According to r²SCAN + spin-orbit coupling, Fe$_{2}$Pd$_{8}$Ag (C2/m) has a MAE per unit volume of 0.67 MJ/m³, a magnetocrystalline anisotropy energy of 0.34 meV per magnetic atom, a μ₀H_a of 2.6 T, a dimensionless magnetic hardness (κ) of 1.42, a BH_max limit of 83 kJ/m³ and a net spin magnetization of 0.65 T.